First-principles data

Task: estimate the HSE06 result for Al1 Ca1 Ga1 Zn2 in F222, orthorhombic.
Answer: cell volume V (20 atoms) 386.8 Å³

Q: What does r²SCAN+rVV10 give for Ga1 In3 S2 Se4 in I4₁/amd, tetragonal?
A: The unit cell volume is 2021 Å³, the number of formula units Z is 8 and the volume per atom is 25.26 Å³.

Task: estimate the r²SCAN+rVV10 result for Cu1 In5 K4 Se10 in Cc, monoclinic.
Answer: unit cell volume (Z = 4) 2249 Å³

Q: What does r2SCAN give for Al3 Pt2 in P-3m1, trigonal?
A: The cell volume (Z = 1) is 79.59 Å³ and the volume per atom is 15.92 Å³.

Task: estimate the HSE06 result for Ti2InN in R-3m.
Answer: volume of the conventional unit cell (hexagonal axes, 12 atoms) 169.6 Å³

Q: What does HSE06 give for Pb2 Sn1 Te4 Zn1 in Pm, monoclinic?
A: The cell volume is 309.6 Å³ and the number of formula units Z is 1.

Q: What does r2SCAN give for Al4 Pt1 Sr1 in Pmma, orthorhombic?
A: The unit cell volume is 240.2 Å³, the number of atoms in the cell is 12 and the volume per atom is 20.02 Å³.

Task: estimate the r²SCAN+rVV10 result for barium bromide iodide in Pnma, orthorhombic.
Answer: unit cell volume 442.7 Å³ and number of atoms in the cell 12

Task: estimate the SevenNet-l3i5 (machine-learned potential) result for TaVN2 in P-6m2.
Answer: conventional cell volume 39.95 Å³ and number of formula units Z 1

Q: What does r2SCAN give for Sc2Ir3Ga in R-3m?
A: The conventional cell volume (hexagonal axes, Z = 3) is 295.7 Å³.

Task: estimate the PBEsol result for Zr2PtPd in Amm2.
Answer: cell volume V (Z = 2) 148.8 Å³ and volume per atom 18.60 Å³

Q: What does r2SCAN give for CoNi6Ga in R-3m?
A: The volume of the conventional unit cell (hexagonal axes, 96 atoms) is 1040 Å³.